Computed values

| Compound | Symmetry | System | Functional | Remark | Result |
|---|---|---|---|---|---|
| K3NiO2 | P42/mnm | - | r2SCAN meta-GGA | - | energy above the convex hull 0.0 meV atom⁻¹; cohesive energy (E_coh) 3.31 eV per atom; ρ_calc 2.74 g/cm^3 |
| Fm-3m Al(110) on Cmc21 SrBi2Ta2O9(100), fit 2 | - | - | r2SCAN+rVV10 | this method failed a lab check: work of separation | work of separation (WoS) 2.56 J/m2 |
| T2-MgAl2C2 | P-3m1 | V_Al center, optimal growth conditions for forming the defect | r2SCAN with HSE06 band edges | - | midgap formation energy 2.88 eV |
| Sr2SnO2S2 | C2/m | at 600 K | r2SCAN meta-GGA | - | phonon frequency below which 50% of the heat is carried 51 cm^-1; phonon frequency below which 90% of the heat is carried 203 cm^-1 |